First-principles data

| crystal | symmetry | functional | result |
|---|---|---|---|
| InGa6Sb7 | R3m | r2SCAN meta-GGA | cell volume V (hexagonal axes) 1251 Å³; number of atoms in the cell 42 |
| ScAg2Ga | P4/mmm | SCAN | volume of the unit cell (Z = 1) 72.99 Å³ |
| Sr2YTaO6 | I4/m | DFT (PBEsol) | unit-cell volume 278.3 Å³; number of atoms in the cell 20; volume per atom 13.92 Å³ |
| Cs3KI4 | Cmmm | WC | unit-cell volume (16 atoms) 849.7 Å³ |